Calculated properties

crystal	symmetry	system	theory	remark	result
Sn3Ge7Si2	C2, No. 5	neutral Ge-site vacancy (site 6 of 6), 36-site supercell	r2SCAN+SOC	-	DOS near E_F (about ±0.4 eV) 0.178 states/eV per atom
CsKPbTiO4	R3	-	DFT-r2SCAN	-	volume per atom 22.1 Å3/atom
TiPd2Pt	Amm2	-	DFT-r2SCAN	-	orbital-resolved DOS at E_F for Ti 3d (eV⁻¹ per Ti atom) 0.37; orbital-resolved DOS at E_F for Pd 4d (eV⁻¹ per Pd atom) 0.15; orbital-resolved DOS at E_F for Pt 5d (eV⁻¹ per Pt atom) 0.12
Co3Pd	P6_3/mmc, No. 194	AFM, alternating (0001) planes	v2-sregTM	-	DOS near E_F (about ±0.2 eV) 1.887 states/eV per atom; maximum atom-resolved spin moment 1.624 μ_B
Ti4TaIn3	I4/mmm	-	DFT-r2SCAN	-	avg. Im ε_inter for λ from 800 to 2500 nm 39
ordered Sn0.5Si0.5O2	Cmmm, No. 65	-4.5% biaxial (001) strain at constant perpendicular cell length	SevenNet-l3i5 (machine-learned potential)	-	E_strained − E_unstrained 59.28 meV/atom; average in-plane stress (tensile positive) -20.92 GPa
Sc3Pt2AuSnSb2 (01-13)	P3m1, No. 156	-	DFT-r2SCAN	may be polar	surface energy 1.49 J/m²
RbCdSbBr2Cl4	C2, No. 5	-	DFT-r2SCAN	doubtful	directional harmonic mean hole mass ⟨1/m_h*⟩⁻¹ 4.163 mₑ
Y5Ga2Te	I4/mcm, No. 140	-	DFT-r2SCAN	-	orbital-resolved DOS at E_F for Y 4d (eV⁻¹ per Y atom) 0.91; orbital-resolved DOS at E_F for Ga 4s (eV⁻¹ per Ga atom) 0.011; orbital-resolved DOS at E_F for Ga 4p (eV⁻¹ per Ga atom) 0.22; orbital-resolved DOS at E_F for Te 5s (eV⁻¹ per Te atom) 0.020; orbital-resolved DOS at E_F for Te 5p (eV⁻¹ per Te atom) 0.049
NaCdIrH6	F-43m	-	HSE06+BSE	-	optical gap (lowest bright exciton) 4.562 eV; real part of the complex refractive index at 589 nm with excitonic effects 2.416
LaAu2AgZn2	P-3m1, No. 164	with the lattice vectors of SrAu2AgZn2	DFT-HSE06	-	calculated E_g 0.00 eV
MoSi2O6	C2/c, No. 15	-	r2SCAN+U	-	magnetization 0.21 T
Zr3Ir	I-42m, No. 121	-	DFT-r2SCAN	-	volume dependence of the magnetic moment, ∂ln m/∂ln V 9.85; modulus of hydrostatic compression 126 GPa
ordered CdSn0.5Si0.5As2	I-4, No. 82	P replacing Si, in the growth limit that most favours this defect	r2SCAN+rVV10 with HSE06 band edges	-	formation energy (E_F = E_g/2) 0.79 eV
Sr2PtAuP2	P-6m2, No. 187	-	DFT-r2SCAN	-	interband part of Im ε(ω) at a photon energy of 0.5 eV 0.50; interband part of Im ε(ω) at a photon energy of 0.75 eV 5.5; interband part of Im ε(ω) at a photon energy of 1 eV 9.0; interband part of Im ε(ω) at a photon energy of 1.25 eV 22; interband part of Im ε(ω) at a photon energy of 1.5 eV 15; interband part of Im ε(ω) at a photon energy of 2 eV 8.5
NaClO4·2H2O	P-1	-	r2SCAN+rVV10	-	Δa/a_0 in percent at a ΔV/V_0 of 1% 0.58; axial strain ε_b (%) at a volume strain of 1% 0.12; Δc/c (%) per 1% ΔV/V 0.16